DFT results

Al2BaO6Ti (space group P4/mmm, No. 123)
functional: vdW-DF-C09
unit-cell volume: 103.6 Å³
number of formula units Z: 1
volume per atom: 10.36 Å³

Zn3SSeTe (space group P3m1)
functional: DFT (PBEsol)
cell volume: 138.7 Å³
number of atoms in the cell: 6
volume per atom: 23.11 Å³